DFT results

Formula & Space group & Theory & Lowest q = 0 optical phonon frequency ν$_{opt}$ (minus sign if imaginary) [cm^-1] \\
\hline
Pt$_2$NiAl$_3$ & R3m & DFT-PBEsol & 70.12 \\
RbBaHgAs & F$\bar{4}$3m & DFT (r2SCAN) & 50.75 \\